First-principles data

Sc5SeS5 in C2/m, neutral Sc vacancy (V(Sc)), site 2a at 0 0 0, Sc-rich by DFT-r2SCAN => defect formation energy 1.56 eV
SrAu2F8 in I422 by DFT-HSE06 => calculated band gap E_g 4.38 eV